Simulation summary

Compound; Symmetry; Case; Functional; Remark; Result
CrSbO4; P21/c; -; r²SCAN+U; -; magnetic moment per atom 0.0 μ_B/atom
AlAuPdPt; P4mm, No. 99; -; r²SCAN; -; "Vzz(Pd) 2.63 ×10²¹ V/m²; electric field gradient asymmetry η at the palladium nucleus 0.00; abs(CQ) for Pd 42.0 MHz; highest NQR transition frequency for Pd 12.6 MHz; Vzz(Al) -0.66 ×10²¹ V/m²; electric field gradient asymmetry η at the aluminum nucleus 0.00"
Ta2MoSe4Te2; P3m1; +1.5% biaxial strain in the (0001) plane; HSE06; -; DOS near EF (about ±0.2 eV) 0.535 states/eV per atom
(01-14) Au2BiCa3 surface; P-3m1, No. 164; -; r²SCAN+rVV10; -; surface energy σ 0.7 J/m2
Cu2LaO7Ra2Tl; Pmm2, No. 25; -; r²SCAN; -; energy offset ΔE to the next same-spin valence band 0.00 eV
GeHf3O8; I-42m, No. 121; -; PET-OMAD-S (machine-learned potential); -; volume 11 Å3/atom
Al2BaO8Si2; P-3m1, No. 164; -; r²SCAN; -; "electron occupation of the 2p subshell per oxygen atom 5.2; DOS-weighted average of E − E_VBM over occupied O 2p states -2.31 eV"
Sr2FeH6; Fm-3m; -; r²SCAN; -; "Sr root mean square displacement (1D RMSD) at 0 K 0.041 Å; Fe root mean square displacement (1D RMSD) at 0 K 0.041 Å; H root mean square displacement (1D RMSD) at 0 K 0.135 Å"
Ag3CsSSe; P3m1, No. 156; -; r²SCAN+rVV10; -; "Vzz(Se) 12.9 ×10²¹ V/m²; electric field gradient asymmetry η at the selenium nucleus 0.00; Vzz(S) 4.12 ×10²¹ V/m²; electric field gradient asymmetry η at the sulfur nucleus 0.00; abs(CQ) for S 6.91 MHz; highest NQR transition frequency for S 3.46 MHz"
Au2GeS4Zn; I-42m, No. 121; -; HSE06; -; "calculated min. direct gap 0.701 eV; orientationally averaged effective hole mass (harmonic average) 0.253 mₑ"
(1 0 0) BeCu2SiTe4 surface; Pc, No. 7; -; r²SCAN; may be polar; surface energy σ 0.4 J/m2
Ba4Mn2Hf2O11; P42/mmc; -; r²SCAN; -; "largest site-resolved magnetic moment 3.29 μ_B; net magnetization 0.00 T; energy of the lowest non-ferromagnetic order relative to the ferromagnetic state -16 meV per magnetic atom"
CaCrO12P3Ti; R3c, No. 161; -; r²SCAN+U; -; "largest phonon frequency in the Brillouin zone 1256 cm^-1; frequency of the highest longitudinal optical (LO) mode at the Γ point 1256 cm^-1; average phonon frequency ⟨ω⟩ 495 cm^-1; Debye characteristic temperature from the first moment of the phonon spectrum 950 K; largest frequency gap in the phonon band structure 233 cm^-1; ZPE 92.1 meV atom⁻¹"
AlInSr; Pnma, No. 62; -; r²SCAN; -; "NN In–Al separation 2.85 Å; NN Sr–Al separation 3.34 Å"
(0 0 1) Al5CoMn4 surface; P4/mmm, No. 123; Mn termination above Al, Mn, Al and Co; r²SCAN; -; work function Φ 3.7 eV
Se4TeZr; C2/m, No. 12; -; r²SCAN+rVV10; -; "energy above hull (E_hull) 65 meV atom⁻¹; cohesive energy (E_coh) 3.98 eV/atom; theoretical density 5.51 g cm⁻³; formation energy with SOC -0.763 eV/atom"